{"compound": "monoclinic CdGa2SiO6", "space_group": "No. 15", "method": "r2SCAN shifted to the HSE06 gap", "refractive index n (λ → ∞)": 1.76, "high-frequency relative permittivity": 3.11, "refractive index at 589 nm": 1.79, "long-wavelength birefringence": 0.033, "optical anisotropy Δn (589 nm)": 0.032, "Abbe number V_d": 43}
{"compound": "Zn2Ge2As3P", "space_group": "C2", "method": "r2SCAN shifted to the HSE06 gap", "refractive index n (λ → ∞)": 3.38, "high-frequency relative permittivity": 11.4, "refractive index at 589 nm": 4.16, "long-wavelength birefringence": 0.042, "optical anisotropy Δn (589 nm)": 0.131, "photon energy at which the direct absorption coefficient reaches 1 μm⁻¹ [eV]": 1.47}
{"compound": "tetragonal MgBeH4", "space_group": "No. 141", "method": "r2SCAN shifted to the HSE06 gap", "refractive index n (λ → ∞)": 1.86, "high-frequency relative permittivity": 3.46, "refractive index at 589 nm": 1.90, "long-wavelength birefringence": 0.062, "optical anisotropy Δn (589 nm)": 0.067, "Abbe number V_d": 29}
{"compound": "trigonal RaCaOsO6", "space_group": "No. 149", "method": "r2SCAN shifted to the HSE06 gap", "refractive index n (λ → ∞)": 2.25, "high-frequency relative permittivity": 5.08, "refractive index at 589 nm": 2.49, "long-wavelength birefringence": 0.013, "optical anisotropy Δn (589 nm)": 0.018, "photon energy at which the direct absorption coefficient reaches 1 μm⁻¹ [eV]": 2.72}
{"compound": "triclinic Na2Li8U11W2O44", "space_group": "No. 2", "method": "r2SCAN shifted to the HSE06 gap", "refractive index n (λ → ∞)": 2.05, "high-frequency relative permittivity": 4.19, "refractive index at 589 nm": 2.11, "long-wavelength birefringence": 0.058, "optical anisotropy Δn (589 nm)": 0.053, "Abbe number V_d": 22}
{"compound": "monoclinic CaCuCrSe3", "space_group": "No. 11", "method": "r2SCAN shifted to the HSE06 gap", "refractive index n (λ → ∞)": 3.00, "high-frequency relative permittivity": 8.99, "refractive index at 589 nm": 3.72, "long-wavelength birefringence": 0.205, "optical anisotropy Δn (589 nm)": 0.534, "photon energy at which the direct absorption coefficient reaches 1 μm⁻¹ [eV]": 1.33}
{"compound": "monoclinic CsAcPtO3", "space_group": "No. 12", "method": "r2SCAN shifted to the HSE06 gap", "refractive index n (λ → ∞)": 2.18, "high-frequency relative permittivity": 4.75, "refractive index at 589 nm": 2.28, "long-wavelength birefringence": 0.211, "optical anisotropy Δn (589 nm)": 0.292, "photon energy at which the direct absorption coefficient reaches 1 μm⁻¹ [eV]": 3.26}
{"compound": "triclinic C18H24CuN2O16S2", "space_group": "No. 2", "method": "r2SCAN+rVV10 shifted to the HSE06 gap", "refractive index n (λ → ∞)": 1.64, "high-frequency relative permittivity": 2.70, "refractive index at 589 nm": 1.66, "long-wavelength birefringence": 0.193, "optical anisotropy Δn (589 nm)": 0.206, "Abbe number V_d": 46}
{"compound": "monoclinic KLiBaBr4", "space_group": "No. 11", "method": "r2SCAN+rVV10 shifted to the HSE06 gap", "refractive index n (λ → ∞)": 1.76, "high-frequency relative permittivity": 3.09, "refractive index at 589 nm": 1.79, "long-wavelength birefringence": 0.028, "optical anisotropy Δn (589 nm)": 0.029, "Abbe number V_d": 35}
{"compound": "orthorhombic BaCeAgSe3", "space_group": "No. 63", "method": "r2SCAN+rVV10 shifted to the HSE06 gap", "refractive index n (λ → ∞)": 2.36, "high-frequency relative permittivity": 5.55, "refractive index at 589 nm": 2.46, "long-wavelength birefringence": 0.055, "optical anisotropy Δn (589 nm)": 0.064, "photon energy at which the direct absorption coefficient reaches 1 μm⁻¹ [eV]": 2.71}
{"compound": "cubic Fr2AcAgCl6", "space_group": "No. 225", "method": "r2SCAN+rVV10 shifted to the HSE06 gap", "refractive index n (λ → ∞)": 1.73, "high-frequency relative permittivity": 2.99, "refractive index at 589 nm": 1.75, "Abbe number V_d": 44, "photon energy at which the direct absorption coefficient reaches 1 μm⁻¹ [eV]": 5.41, "calculated offset of the absorption onset above the band gap [eV]": 0.72}
{"compound": "triclinic Cs2B4O5(OH)4·H2O", "space_group": "No. 2", "method": "r2SCAN shifted to the HSE06 gap", "refractive index n (λ → ∞)": 1.54, "high-frequency relative permittivity": 2.36, "refractive index at 589 nm": 1.55, "long-wavelength birefringence": 0.037, "optical anisotropy Δn (589 nm)": 0.038, "Abbe number V_d": 81}
{"compound": "TlCdVBr6", "space_group": "C2", "method": "r2SCAN+U+rVV10 shifted to the HSE06 gap", "refractive index n (λ → ∞)": 2.04, "high-frequency relative permittivity": 4.17, "refractive index at 589 nm": 2.22, "long-wavelength birefringence": 0.049, "optical anisotropy Δn (589 nm)": 0.167, "photon energy at which the direct absorption coefficient reaches 1 μm⁻¹ [eV]": 2.24}
{"compound": "cubic LaCu7O12", "space_group": "No. 204", "method": "r2SCAN shifted to the HSE06 gap", "refractive index n (λ → ∞)": 3.78, "high-frequency relative permittivity": 14.3, "refractive index at 589 nm": 6.44, "photon energy at which the direct absorption coefficient reaches 1 μm⁻¹ [eV]": 1.94, "calculated offset of the absorption onset above the band gap [eV]": 0.17, "photon energy at which the direct absorption coefficient reaches 10 μm⁻¹ [eV]": 1.95}
{"compound": "monoclinic C13H12ClNO", "space_group": "No. 4", "method": "r2SCAN+rVV10 shifted to the HSE06 gap", "refractive index n (λ → ∞)": 1.95, "high-frequency relative permittivity": 3.80, "refractive index at 589 nm": 2.09, "long-wavelength birefringence": 0.430, "optical anisotropy Δn (589 nm)": 0.547, "Abbe number V_d": 6.4}
{"compound": "orthorhombic SrSmCuS3", "space_group": "No. 62", "method": "r2SCAN shifted to the HSE06 gap", "refractive index n (λ → ∞)": 2.43, "high-frequency relative permittivity": 5.88, "refractive index at 589 nm": 2.58, "long-wavelength birefringence": 0.087, "optical anisotropy Δn (589 nm)": 0.093, "photon energy at which the direct absorption coefficient reaches 1 μm⁻¹ [eV]": 2.72}
{"compound": "monoclinic gadolinium hafnate", "space_group": "No. 12", "method": "r2SCAN shifted to the HSE06 gap", "refractive index n (λ → ∞)": 1.85, "high-frequency relative permittivity": 3.42, "refractive index at 589 nm": 1.88, "long-wavelength birefringence": 0.036, "optical anisotropy Δn (589 nm)": 0.038, "Abbe number V_d": 46}
{"compound": "Bi2Se2S", "space_group": "Immm", "method": "r2SCAN+rVV10 shifted to the HSE06 gap", "refractive index n (λ → ∞)": 4.46, "high-frequency relative permittivity": 19.9, "refractive index at 589 nm": 5.48, "long-wavelength birefringence": 1.493, "optical anisotropy Δn (589 nm)": 1.589, "photon energy at which the direct absorption coefficient reaches 1 μm⁻¹ [eV]": 0.87}